According to r²SCAN, ZnV₂O₆ (No. 60) (300 K) has an upper cut-off frequency enclosing 50% of the integrated spectral thermal conductivity κ(ω) of 74 cm^-1 and an upper cut-off frequency enclosing 90% of the integrated spectral thermal conductivity κ(ω) of 290 cm^-1.
According to HSE06, Cs₃Au₂Cl (No. 123) has a calculated bandgap of 2.00 eV.
According to r²SCAN, Ni5PdS8 (F-43m) has a ⟨ε_2^inter⟩ (800–2500 nm) of 33.
According to r2SCAN+rVV10, La₈P₃S₅ (No. 166) has a bulk resistivity times mean free path along the axis where the product is largest of 19.4 ×10⁻¹⁶ Ω m².
According to r²SCAN, Rb2Np3ZrO12 (R-3m) has an n-type DOS effective mass of 4.0 m_0, a N_c at 300 K of 2e+20 per cm³, a separation between the lowest conduction band and the next one of the same spin of 0.03 eV, a hole DOS effective mass of 23 m_0, an effective valence band density of states (300 K) of 2.7e+21 per cm³ and an energy separation to the next valence band of the same spin of 0.00 eV.
According to r2SCAN + spin-orbit coupling, C₁₂H₁₀CdN₂O₈ (No. 13) has a VB spin splitting of 0.00 meV, a valence-band linear Rashba/Dresselhaus spin-splitting coefficient of 0.00 eV Å, a SOC-induced conduction-band spin splitting of 0.00 meV and a conduction-band spin-splitting constant α of 0.00 eV Å.
At the r²SCAN level, CaTi(PO₄)₂ (No. 12) shows a pressure derivative of the band gap of 16.8 meV/GPa, a calculated band-gap deformation potential dE_g/d ln V of -1.19 eV, a calculated rate of change of the minimum vertical gap with the natural logarithm of volume of -1.19 eV and a bulk modulus of 70.8 GPa.
At the r²SCAN level, Ni₂B (No. 140) (at 4.5 gigapascals) shows a minimum optical phonon frequency ω_min at the Γ point (imaginary modes negative) of 167.0 cm^-1.
According to r²SCAN, SrZn₃In₉ (No. 12) has an unscreened free-electron (Drude) plasma energy of 5.71 eV, a lowest bare plasma energy over all polarisations of 5.50 eV, a lowest plasmon frequency of 11.06 eV, a Q_LSP (−ε′/ε″) at 633 nm of 1.4, an α_s (opaque sample) of 17 % and a luminous transmittance of a 10 nm thick film of 13 %.
According to HSE06 + spin-orbit coupling, electrons in alpha-quartz BeF₂ (No. 152) has a thermopower at 300 K for a doping level of 1e+18 cm⁻³ of -437 μV/K, a thermopower at 300 K for a doping level of 1e+19 cm⁻³ of -244 μV/K and a thermopower at 300 K for a doping level of 1e+20 cm⁻³ of -86 μV/K.
At the r²SCAN level, SrPt2 (Fd-3m) shows a one-dimensional rms displacement of Sr atoms at 0 K of 0.041 angstrom and a one-dimensional rms displacement of Pt atoms at 0 K of 0.031 angstrom.
At the r²SCAN level, CaMgAg4Ga2 (R-3m) shows a bulk resistivity times mean free path along the axis where the product is largest of 17.0 ×10⁻¹⁶ Ω m².
According to HSE06, interstitial Cl in amorphous SnO2 (mean over sites) (remark: this method failed its lab check; a learned potential made the glass) has an effective Hubbard U in charge state 0 of -0.68 eV.
At the r²SCAN level, La₂AgP₂O (No. 12) shows a La rms displacement from equilibrium along a, ⟨u_a²⟩^(1/2), at 298 K of 0.084 angstrom, a root mean square displacement (RMSD) of La along the crystallographic b axis at 298 K of 0.079 angstrom, a root-mean-square displacement of lanthanum along the c axis at 298 K of 0.080 angstrom, an Ag rms displacement from equilibrium along a, ⟨u_a²⟩^(1/2), at 298 K of 0.130 angstrom, a root mean square displacement (RMSD) of Ag along the crystallographic b axis at 298 K of 0.090 angstrom and a root-mean-square displacement of silver along the c axis at 298 K of 0.115 angstrom.
At the r2SCAN+rVV10 level, amorphous 48.4Ta₂O₅–41.3TiO₂–10.3La₂O₃ (mol%) (remark: a learned potential made the glass; this method failed its lab check; its conductivities tend to be low) shows an Allen-Feldman thermal conductivity at 300 K of 0.716 W m⁻¹ K⁻¹ and a thermal diffusivity α at 300 K of 0.316 mm²/s.
At the r2SCAN+rVV10 level, Bi₂Ge₃Te₆ (No. 166) shows a pressure derivative of the band gap of -159 meV/GPa, a calculated band-gap deformation potential dE_g/d ln V of 5.71 eV, a calculated rate of change of the minimum vertical gap with the natural logarithm of volume of 5.71 eV and a bulk modulus of 36.0 GPa.
According to r²SCAN, BaO (No. 186) has an a of 4.468 angstrom, a c-axis length of 11.27 angstrom, a ρ_calc of 5.228 g/cm3 and an average nearest-neighbour interatomic distance of 2.563 angstrom. As measured, BaO (halite, Fm-3m) has a density of 6.09 g/cm³ (calculated from molar volume).
At the PET-OMAD-S (machine-learned potential) level, ordered Hf₀.₅Zr₁.₅CN (No. 65) shows an enthalpy of formation of -1.53 eV atom⁻¹.
According to GGA-PBEsol, Ta₂Ir (No. 140) has an elastic tensor component C33 of 449.3 GPa, an elastic tensor component C44 of 86.82 GPa, a free-carrier plasma energy averaged over all directions of 3.269 eV, an in-plane Drude plasma frequency of 3.117 eV, a Drude plasma energy ħω_p along the c axis of 3.554 eV and a ρ_0λ averaged over transport directions of 14.03 10⁻¹⁶ Ω m².
According to HSE06 with spin-orbit coupling where it matters, at 300 K, As2Se3 (R-3m) (carriers: holes) has a hole density-of-states effective mass (HSE06) of 1.27 m_0.
According to r²SCAN, Cs₃(AsF₆)F (No. 127) has a net magnetization of 0.00 μB/atom.
At the HSE06 level, a neutral Nb-on-Mg antisite in MgNbOsGa (F-43m) (32-atom cell) shows a calculated energy of the lowest unoccupied state relative to the highest occupied state of 0.000 eV.
According to r²SCAN, MgPb₄Te₄Se (No. 12) has a harmonic average of the effective mass of holes over crystal directions of 0.191 m_0 and a highest zone-center phonon frequency of the computed cell of 170.9 cm^-1.
According to r2SCAN+rVV10, MnNb₃Te₆ (No. 182) has a net magnetization of 0.00 μB/atom.
According to r²SCAN, LiTl₂AlCl₆ (No. 225) has a thallium 6s occupation number per atom of 2.0, a DOS-weighted average of E − E_VBM over occupied Tl 6s states of -2.48 eV, a thallium 6p occupation number per atom of 0.7, an aluminum 3p occupation number per atom of 1.5, a chlorine 3p occupation number per atom of 5.5 and a DOS-weighted average of E − E_VBM over occupied Cl 3p states of -1.59 eV.
At the r²SCAN level, Li₃OBr antiperovskite (300 K) shows a lattice thermal conductivity of 5.1 W m⁻¹ K⁻¹, an isotopically pure lattice thermal conductivity of 5.3 W m⁻¹ K⁻¹, a lattice thermal conductivity at a grain size of 100 nm of 3.9 W m⁻¹ K⁻¹, a lattice heat diffusivity of 1.8 mm²/s, an isochoric heat capacity per unit volume of 2.79 MJ/(m³ K) and a heat-capacity-weighted phonon–phonon linewidth in per cent of frequency of 4.1.
At the r²SCAN level, IrPt₃B₂ (No. 12) shows a C44 of 47.3 GPa, a C55 of 55.1 GPa, a C66 of 151 GPa, a C15 of -38.1 GPa, a C25 of -31.8 GPa and a C35 of 62.0 GPa.
At the r2SCAN+rVV10 level, C₃H₃F₃NNaO₃S (No. 62) shows an electron mass parallel to the c-axis of 3.3 m_0, a m_e* along b of 5.7 m_0 and an a-axis electron effective mass of 6.7 m_0.
According to r²SCAN, Hg₂IrF₈ (No. 12) has an Ir magnetic moment of 0.50 μ_B.
At the r2SCAN+rVV10 shifted to the HSE06 gap level, TlBr₂ (No. 52) shows a refractive index along the a axis at 589 nm of 2.28, a refractive index n_b at 589 nm of 2.30 and a n (E ∥ c, λ = 589 nm) of 2.29.
According to r2SCAN+rVV10, C₂₈H₂₉NO₅ (No. 1) has an average Bader charge of C of 0.20 e, an average Bader charge of H of 0.05 e, an average Bader charge of O of -1.17 e and an average Bader charge of N of -1.25 e.
According to r²SCAN, EuSeO₃ (No. 62) has a ΔE_hull of 39 meV per atom, an E_coh per atom of 4.64 eV atom⁻¹ and a ρ_calc of 6.23 g/cm3.